Computed values

* YCr2Se4 (space group No. 141): DFT (r2SCAN) largest site-resolved magnetic moment 3.30 μB, μ_0M_s 0.52 T, absolute value of the spin polarization at E_F 100 %, magnetic energy difference ΔE = E_other − E_FM (lowest-energy other order) 24 meV per magnetic atom
* MnZrO3 (space group No. 62): r2SCAN+U largest site-resolved magnetic moment 4.17 μB, μ_0M_s 0.00 T, magnetic energy difference ΔE = E_other − E_FM (lowest-energy other order) -15 meV per magnetic atom